{"formula": "brownmillerite-type Ca2Al2O5", "xc": "HSE06", "theoretical VBM–CBM gap [eV]": 5.3}
{"formula": "Na2CdSn", "sg": "P63/mmc", "case": "electrons", "xc": "r2SCAN + spin-orbit coupling", "remark": "The undoped crystal's own electrons and holes change the coefficient by 10 μV/K or more up to 10²⁰ per cm³ at 300 K, up to 10²⁰ at 600 K and up to 10²⁰ at 900 K, and the second set's often at heavier doping and lower temperature too. Those values, of which some even have their sign reversed, hang on the overlap, and on giving electrons and holes the same relaxation time. r2SCAN can close a real gap", "thermoelectric power at 600 K and a carrier density of 1e+18 cm⁻³ [uV/K]": 2, "thermoelectric power at 600 K and a carrier density of 1e+19 cm⁻³ [uV/K]": 0, "thermoelectric power at 600 K and a carrier density of 1e+20 cm⁻³ [uV/K]": -17, "thermoelectric power at 600 K and a carrier density of 1e+21 cm⁻³ [uV/K]": -63}
{"formula": "In4Ga3P6As", "sg": "Cm", "case": "neutral antisite Ga on the In sublattice (site 4 of 4), relative to the pure elements, supercell of 42 atoms", "xc": "PET-OMat-S (machine-learned potential)", "defect formation enthalpy ΔHf [eV]": -0.4}
{"formula": "Ca2Pd7GaP3", "sg": "I-4m2", "case": "neutral antisite Pd on the P sublattice (4-fold site), 26 atoms per supercell", "xc": "HSE06", "near-Fermi-level density of states (DOS, window half-width ≈ 0.4 eV) [states/eV per atom]": 0.312}
{"formula": "Cu5SnSb", "sg": "P4/mmm", "xc": "HSE06", "remark": "doubtful: it relaxed to a cell whose proportions differ from the given one's by over 8%", "near-Fermi-level density of states (DOS, window half-width ≈ 0.2 eV) [states/eV per atom]": 0.247}
{"formula": "Ni8Ir", "sg": "I4/mmm", "case": "(100) surface, ending in 3 Ni over Ni2Ir", "xc": "r2SCAN", "work function Φ [eV]": 4.5}
{"formula": "AsSe2", "sg": "C2", "xc": "diffusion Monte Carlo on cohesion (with LDA's fixed nodes)", "diffusion Monte Carlo cohesive energy [eV/atom]": 2.693}
{"formula": "CdVO3Cl", "sg": "Pnma", "xc": "r2SCAN", "ion-clamped dielectric constant": 4.00, "phonon contribution to the static permittivity": 7.26, "RI": 2.00, "birefringence": 0.127, "electronic zero-frequency reflectivity R(0)": 0.111, "electronic polarizability [Å³ per formula unit]": 11.8}
{"formula": "MgSn5", "sg": "C2/m", "xc": "r2SCAN", "EFG tensor eigenvalue Vzz for Mg [×10²¹ V/m²]": 0.43, "EFG asymmetry parameter η at the Mg site": 0.05, "size of the Mg NMR quadrupolar coupling CQ [MHz]": 2.05, "highest nuclear quadrupole resonance frequency of magnesium [MHz]": 0.615}
{"formula": "LaNiRh2Ga4", "sg": "R-3m", "xc": "r2SCAN", "R(450 nm) [%]": 46, "R(550 nm) [%]": 48, "R(633 nm) [%]": 52, "R(650 nm) [%]": 53}
{"formula": "TiTaNb3", "sg": "C2/m", "xc": "r2SCAN", "⟨q_Bader⟩(Ti) [e]": 0.96, "⟨q_Bader⟩(Ta) [e]": -0.36, "⟨q_Bader⟩(Nb) [e]": -0.20}
{"formula": "Ag2CdSnTeS2Se", "sg": "Cm", "xc": "SCAN0", "theoretical VBM–CBM gap [eV]": 1.6}
{"formula": "Cr2Se2ClI", "sg": "Pmm2", "case": "+2% isotropic strain within the (001) plane", "xc": "r2SCAN+SOC", "largest atomic spin magnetic moment [Bohr magnetons]": 3.184, "largest orbital moment magnitude on any atom [Bohr magnetons]": 0.020}
{"formula": "Sr2Au4Ge3As", "sg": "P-4m2", "xc": "r2SCAN", "average Bader volume of Sr [Å³]": 18.9, "average Bader volume of Au [Å³]": 25.1, "average Bader volume of Ge [Å³]": 19.1, "average Bader volume of As [Å³]": 21.5}
{"formula": "La3CrTi3O12", "sg": "P1", "xc": "r2SCAN+U", "conduction-band effective mass at 13° from [110] [m₀]": 0.77, "conduction-band effective mass at 13° from [1−10] [m₀]": 0.79}
{"formula": "hcp Al", "sg": "P6_3/mmc", "case": "under uniaxial strain of -1.6% in the [0001] direction", "xc": "vdW-DF2", "softest optical mode frequency at q = 0 (negative if unstable) [cm⁻¹]": 124.7}
{"formula": "Nb3Mo2Ru", "sg": "Cmmm", "xc": "r2SCAN", "R(450 nm) [%]": 58, "R(550 nm) [%]": 62, "R(633 nm) [%]": 65, "R(650 nm) [%]": 66}
{"formula": "Cs(NH3)NH2", "sg": "Pnma", "case": "H interstitial", "xc": "HSE06", "E(+/−) - E_VBM [eV]": 3.20, "E_CBM - E(+/−) [eV]": 0.73}
{"formula": "Mg2SiGeAs4", "sg": "I-4", "xc": "WC", "hole effective mass (harmonic mean over directions) [m₀]": 0.190, "Hill shear modulus [GPa]": 25.47, "E_Hill [GPa]": 66.81, "C11 [GPa]": 91.87, "C12 [GPa]": 43.05}
{"formula": "WTi4", "sg": "C2/m", "xc": "HSE03", "softest optical mode frequency at q = 0 (negative if unstable) [cm⁻¹]": 107.2}
{"formula": "Ba2AlNbO6", "sg": "Fm-3m", "case": "neutral Nb vacancy, Nb-rich", "xc": "r2SCAN", "defect formation energy (no ionic relaxation) [eV]": 18.59, "change in total magnetic moment [Bohr magnetons]": 1}
{"formula": "Mn3NiPt12", "sg": "P4/mmm", "xc": "r2SCAN", "magnetization M [μB per atom]": 1.0}
{"formula": "LiAg2PS4", "sg": "I-42m", "case": "vacancy on the S sublattice, under the most favorable growth conditions for the defect", "xc": "r2SCAN with HSE06 band edges", "defect formation energy of the +2 charge state for EF at the valence band edge [eV]": 0.54, "defect formation energy of the +1 charge state for EF at the valence band edge [eV]": 0.82, "defect formation energy of the 0 charge state for EF at the valence band edge [eV]": 1.39}
{"formula": "LuScPd", "sg": "P-62m", "xc": "r2SCAN", "bulk modulus K [GPa]": 84}